Ti2MoAl3 (space group Cmmm), (100) surface, 6.1 Å film / r2SCAN+SOC / work function 4.30 eV
Sr(H2PO2)2 (space group No. 15), evaluated at temperature T = 300 K / r2SCAN+rVV10 / lattice thermal conductivity (c) 4.0 W/(m K)
Mg2TiIr5B2 (space group No. 127), Ir-193 Mossbauer data / r²SCAN / mean isomer shift against Ir metal 0.02 mm/s
In2TeSe2 (space group I41md), holes / r2SCAN + SOC / Seebeck coefficient at 300 K (doping 1e+18 per cm³) 445 μV/K / Seebeck coefficient at 300 K (doping 1e+19 per cm³) 255 μV/K / Seebeck coefficient at 300 K (doping 1e+20 per cm³) 113 μV/K / Seebeck coefficient at 300 K (doping 1e+21 per cm³) 68 μV/K
KBiCdBr6 (space group No. 163) / HSE06 / computed least direct gap 4.54 eV / computed band gap with spin-orbit coupling 3.34 eV / computed least direct gap with spin-orbit coupling 3.36 eV
YTa3O9 (space group No. 11) / G₀W₀@r2SCAN (with r2SCAN's spin-orbit coupling added) / computed least direct gap by G0W0 with spin-orbit coupling 4.52 eV / computed excess of the least direct gap over the band gap by G0W0 with spin-orbit coupling 0.18 eV
Ca2Mg3Ga (space group No. 166) / r²SCAN / states at the Fermi level per eV per atom of its element (Ca 3d) 0.75 / states at the Fermi level per eV per atom of its element (Ga 4s) 0.046 / states at the Fermi level per eV per atom of its element (Ga 4p) 0.60
Ba4SrZn5 (space group P4/mmm) / PBEsol / density of states within about 0.2 eV of the Fermi level 0.789 states/eV per atom
Rb3AuPb4 (space group No. 59) / r²SCAN / electronic permittivity 11.8 / ionic permittivity 3.67 / refractive index 3.44 / birefringence 1.534 / reflectance below the gap 0.302 / electronic polarisability 62.0 Å³ per formula unit
HfTaMo (space group Amm2) / r²SCAN / plasma frequency 3.69 eV / rms Fermi velocity 3.28 ×10⁵ m/s / resistivity times mean free path 13.2 ×10⁻¹⁶ Ω m² / lowest plasma frequency 1.84 eV / highest plasma frequency 4.34 eV / resistivity times mean free path along best axis 9.67 ×10⁻¹⁶ Ω m²
CsK2AsO4 (space group No. 121), [110] axis strained uniaxially by +1% / PBEsol / energy relative to the unstrained cell 0.075 meV/atom / uniaxial stress, positive in tension 0.135 GPa
tetragonal CHN (space group I4mm) / HSE06+D3 (remark: doubtful: two programs disagree under rVV10) / lattice constant a 4.425 Å; vs experimental value: a = 4.63, c = 4.34 Å (phase I (tetragonal, high-temperature), diffraction)
La8PdPt5 (space group No. 82) / r²SCAN / volume 27.4 Å³/atom
Pt (111) coating on rutile-type GeO2 (110) / r2SCAN+rVV10 with HSE06 band edges / electron barrier 0.94 eV
NiPtF6 (space group No. 163) / r2SCAN+U / rms displacement along one axis at 0 K (Ni) 0.040 Å / rms displacement along one axis at 0 K (Pt) 0.028 Å / rms displacement along one axis at 0 K (F) 0.059 Å
BaInBi (space group No. 156) / r2SCAN+rVV10 / density 6.87 g/cm³ / energy above competing phases 48 meV/atom / cohesive energy 3.24 eV/atom
Sc6MoO12 (space group No. 148), evaluated at temperature T = 300 K / r²SCAN / lattice thermal conductivity within one 100 nm grain (a) 3.3 W/(m K) / lattice thermal conductivity within one 100 nm grain (b) 3.3 W/(m K) / lattice thermal conductivity within one 100 nm grain (c) 4.5 W/(m K)
MoPd8 (space group No. 139) / r²SCAN / energy of formation -0.09 eV/atom
Y2Rh4SnGe3 (space group P-4m2) / r²SCAN / interband ε2 (3 eV) 9.8 / interband ε2 (5 eV) 7.1
CmCuZnP2 (space group P3m1) / r²SCAN / mean Bader basin volume (Cm) 19.3 Å³ / mean Bader basin volume (Cu) 13.7 Å³ / mean Bader basin volume (Zn) 13.1 Å³ / mean Bader basin volume (P) 22.3 Å³
LiDyW2O8 (space group No. 13) / HSE06 (remark: 4f levels left out) / computed least direct gap 5.19 eV / computed band gap with spin-orbit coupling 5.03 eV
Al2BiSb (space group I-42d), interstitial Bi / r2SCAN+rVV10 with HSE06 band edges (remark: further charges may be stable) / zero phonon line (hole capture at charge -1) 0.74 eV / relaxation energy (hole capture at charge -1) 0.14 eV / mean phonon energy (hole capture at charge -1) 23 meV / lower bound on the Huang Rhys factor (hole capture at charge -1) 6.3 / classical barrier to nonradiative capture (hole capture at charge -1) 0.61 eV / emission peak if radiative (hole capture at charge -1) 0.59 eV
Nb2Ru (space group No. 139) / LDA (remark: without LO-TO splitting) / top optical phonon 254 cm-1
Cu2CoSiSe4 (space group No. 42) / WC / density of states within about 0.4 eV of the Fermi level 0.424 states/eV per atom / largest spin moment on one atom 1.902 μB